| crystal | space group | system | theory | result |
|---|---|---|---|---|
| GaPt2Zr2Sb | I-42d, tetragonal | Sb-site C (CSb) | r2SCAN with HSE06 band edges | trap level Et − Ev (-1/0) 0.04 eV; trap depth Ec − Et (-1/0) 1.36 eV |
| Sr3Ga4O9 | P-1 | Ga on Sr's site, site 2i at 0.31 0.21 0.46 | DD-RSH-CAM | trap level Et − Ev (-1/+1) 5.34 eV; trap depth Ec − Et (-1/+1) 1.42 eV |
| defect chalcopyrite HgAl2Se4 | I-4 | Se vacancy | HSE06 hybrid DFT | trap level Et − Ev (0/+2) 1.23 eV; trap depth Ec − Et (0/+2) 1.18 eV; trap level Et − Ev (-1/0) 2.23 eV; trap depth Ec − Et (-1/0) 0.18 eV |
| CdAg2SiTe2Se2 | C2, monoclinic | Te-site N (NTe) | r2SCAN+rVV10 with HSE06 band edges | trap level Et − Ev (-1/0) 0.07 eV; trap depth Ec − Et (-1/0) 1.26 eV |